Computed values

r²SCAN predicts that intermetallic Sc$_{2}$PtCuGa$_{4}$ in #38 has a Ga 4s orbital occupancy per atom of 1.1, a Ga 4s-band center vs. E$_{F}$ (occupied states) of -7.17 eV, a Ga 4p orbital occupancy per atom of 2.4 and a Ga 4p-band center vs. E$_{F}$ (occupied states) of -3.56 eV.

r²SCAN+rVV10 gives C$_{16}$H$_{16}$N$_{2}$O$_{5}$S in #4 a C 2p orbital occupancy per atom of 2.8, a band center ε_2p − E$_{VBM}$ of occupied C states of -4.47 eV, a H 1s orbital occupancy per atom of 0.7, a band center ε_1s − E$_{VBM}$ of occupied H states of -5.23 eV, an O 2p orbital occupancy per atom of 4.6 and a band center ε_2p − E$_{VBM}$ of occupied O states of -3.41 eV.